DFT results

| Crystal | Space group | Theory | Largest lasting magnetic moment of any d shell in the paramagnetic regime [Bohr magnetons] | Largest unscreened (instantaneous) d-shell local moment [Bohr magnetons] |
|---|---|---|---|---|
| Pt4Fe3Si | I4/mmm | PBEsol+DMFT | 2.604 | 2.819 |